Cd2 Hg1 S1 Se2 [Cmc2_1]; GGA-PBEsol; unit cell volume (24 atoms) 655.1 Å³